Simulation summary

C10H4CuN5O2 in P-1 by r2SCAN+rVV10 -> density of states effective mass for electrons 2.8 m₀, electron effective density of states (Nc) at 300 K 1.2e+20 cm⁻³, energy offset of the second conduction band from the first 0.06 eV, hole effective mass mh* 1.9 m₀, valence-band density-of-states effective mass 3.9 m₀, valence band effective density of states Nv at 300 K 1.9e+20 cm⁻³
Cu2LaNdO2Te2 in P4mm by r²SCAN (remark: 4f levels left out) -> E_above_hull 17 meV per atom, calculated density 7.18 g/cm^3, DFT+SOC formation energy -2.024 eV per atom